{"formula": "Mg3In2N", "sg": "P-3m1", "case": "pair: In Mg", "xc": "PET-MAD, in a cluster expansion on structures that the potential relaxed and DFT didn't", "remark": "not scaled to DFT", "ordering energy ΔE_ord (CE of a machine-learned interatomic potential, with scaling to DFT) [meV atom⁻¹]": 213}